First-principles data

HfB2O5 in P21/c was studied in r²SCAN, where its volume of the conventional unit cell equals 271.7 Å³ and its number of formula units Z equals 4.

simple cubic Sn was studied in r²SCAN+D3(BJ), where its unit cell volume (1 atom) equals 28.02 Å³ and its volume per atom equals 28.02 Å³.

Within r²SCAN+rVV10, NaInI$_2$ in #166 is found to have a unit cell volume (hexagonal axes) of 443.8 Å³ and a number of atoms in the cell of 12.

Within r²SCAN+rVV10, Cs2SnOSe2 in C2/m is found to have a unit cell volume (Z = 4) of 847.9 Å³.